DFT results

With SG4, we obtain for ordered Cd0.875Zn0.125S [P3m1] a volume of 24.1 Å3/atom.
Calculations on HgSbF6 [P42/mcm] with r2SCAN yield a mean Bader charge on mercury atoms of 0.92 e, a mean Bader charge on antimony atoms of 3.38 e and a mean Bader charge on fluorine atoms of -0.72 e.
Calculations on Ag2PdSnF8 [P-1] with r2SCAN + spin-orbit coupling (remark: The undoped crystal's own electrons and holes change the coefficient by 10 μV/K or more up to 10¹⁸ per cm³ at 900 K, and the second set's often at heavier doping and lower temperature too. Those values hang on the gap, and on giving electrons and holes the same relaxation time. r2SCAN usually makes a gap too narrow. HSE06 gives these bands a gap of 2.94 eV; The holes are so heavy that they may hop rather than move in bands, which the calculation assumes) yield a relaxation-time-normalized electrical conductivity of the undoped crystal at 600 K of 5.4e-05 ×10¹⁸ per Ω m s and a relaxation-time-normalized electrical conductivity of the undoped crystal at 900 K of 0.0047 ×10¹⁸ per Ω m s.
Calculations on holes in SmAuSn [P63mc] with r2SCAN + spin-orbit coupling (remark: The undoped crystal's own electrons and holes change the coefficient by 10 μV/K or more up to 10²⁰ per cm³ at 300 K, up to 10²⁰ at 600 K and up to 10²⁰ at 900 K, and the second set's often at heavier doping and lower temperature too. Those values, of which some even have their sign reversed, hang on the overlap, and on giving electrons and holes the same relaxation time. r2SCAN can close a real gap. In the DFT code and without spin-orbit coupling, HSE06 gives these bands no gap) yield a maximum S²σ/τ at 300 K of 0.68 ×10¹⁰ W/(m K² s), a maximum S²σ/τ at 600 K of 1.3 ×10¹⁰ W/(m K² s) and a maximum S²σ/τ at 900 K of 4.3 ×10¹⁰ W/(m K² s).
Calculations on HfCo2Ga [P42/mmc] with r2SCAN (remark: doubtful: it includes the strain energy of another functional's geometry) yield a relative energy E_rel (reference: Fm-3m ordering) of 142.4 meV atom⁻¹.
Calculations on Heusler ScAu2Al with r2SCAN, for the best-conducting or the mean polarisation (remark: above a zero of ε1 at 2.76 eV that is too damped to count) yield an energy ħω_pl of the lowest plasma resonance (highest-conductivity or mean polarisation) of 12.67 eV.
Calculations on AgGeSiP3 [Cm] with r2SCAN+rVV10 yield an E_form of -0.08 eV per atom.
Calculations on Sb(Sn) in Ag2BeSnSe4 [I-42m] (in the growth that favours it most) with r2SCAN+rVV10 with HSE06 band edges (remark: further charges may be stable) yield a charge-state -1 formation energy (EF at the VB maximum) of 1.18 eV.
With r2SCAN+U shifted to the HSE06 gap, we obtain for Li2NiCoF6 [R3] an optical absorption edge at 1 μm⁻¹ (direct transitions only) of 6.28 eV, a calculated onset–gap separation (E_onset − E_gap) of 1.10 eV, an optical absorption edge at 10 μm⁻¹ (direct transitions only) of 6.41 eV, a direct-transition absorption coefficient α(589 nm) of 0.00 per μm and an ideal solar conversion efficiency of a 0.5 micron thick PV cell without phonon-assisted absorption of 0.0 %.
Calculations on V(Sb) in Ti2FePtSb2 [I-42d] with r2SCAN with HSE06 band edges yield a (0/1−) charge transition level above the VBM of 0.69 eV, a (0/1−) charge transition level below the CBM of 0.91 eV, a (1−/2−) charge transition level above the VBM of 0.79 eV, a (1−/2−) charge transition level below the CBM of 0.80 eV, a (2−/3−) charge transition level above the VBM of 1.03 eV and a (2−/3−) charge transition level below the CBM of 0.56 eV.
With r2SCAN + spin-orbit coupling, we obtain for K2NaNbSe4 [I-42m] a r2SCAN Eg w/ SOC of 1.74 eV.
Calculations on Sr7Al2Se9 [P312] with HSE06 yield a calculated direct band gap of 2.69 eV and a calculated band gap with SOC of 2.57 eV.
Calculations on SrMg4Zn [Pmma] with r2SCAN yield a width of the hyperbolic frequency range of 0.00 eV and a ⟨ε2^inter⟩ (800–2500 nm) of 40.
Calculations on Y8SiAs4S3 [R-3m] with r2SCAN (remark: metallic, and in good metals electrons carry most of the heat) yield a bulk modulus divided by modulus of rigidity of 1.44, a longitudinal sound velocity vL of 5.67 km s⁻¹, a transverse sound velocity of 3.40 km s⁻¹, a mean acoustic wave velocity of 3.77 km s⁻¹, a θD of 391 K and a minimum lattice thermal conductivity of 0.85 W/(m·K).
With HSE06+D3, we obtain for ordered HfS1.5Se0.5 [Pm] (-2.25% biaxial strain in the (100) plane) a minimum optical phonon frequency ω_min at the Γ point (imaginary modes negative) of 60.39 1/cm.
Calculations on Cs3KIn2Br6 [C2/m] with r2SCAN+rVV10 yield an E_above_hull of 56 meV atom⁻¹, an E_coh per atom of 3.02 eV per atom and a density ρ of 4.03 g/cm³.
With PBEsol, we obtain for CuPb4S2Te3 [I4mm] a volume of 28.5 Å3/atom.
Calculations on Mg(Ag) in AgC2N3 [Pnma] (1 in 8) with TASK yield a cell spin magnetic moment of 1.009 μ_B and a maximum site-projected spin moment of 0.132 μ_B.
With MACE-MPA-0 (machine-learned potential), we obtain for WCu2 [P6/mmm] a minimum optical phonon frequency ω_min at the Γ point (imaginary modes negative) of 114.4 1/cm.
Calculations on La3AsOS2 [C2/m] with r2SCAN yield a volume of 25.3 Å3/atom.
Calculations on BeHgMg2S4 [R3m] with LDA yield a calculated smallest valence-to-conduction band gap at the same k-point of 1.277 eV.
Calculations on Ge3As4 [I-43d] with r2SCAN yield a minimum optical phonon frequency ω_min at the Γ point (imaginary modes negative) of 54.45 1/cm.
With r2SCAN+rVV10 with HSE06 band edges, we obtain for Br(Se) in LaSe2 [P21/c] (site 4e at 0.13 0.74 0.13, in the growth that favours it most) (remark: further charges may be stable) a charge-state +1 formation energy (EF at the VB maximum) of 0.29 eV and a charge-state 0 formation energy (EF at the VB maximum) of 0.96 eV.
With r2SCAN+rVV10 with HSE06 band edges, we obtain for the bcc Ta (110)/orthorhombic BiInO3 (100) interface (remark: this method failed a lab check: a barrier's change between two metals on one substrate) a Schottky barrier to the conduction band of 2.04 eV and a Schottky barrier to the valence band of 1.80 eV.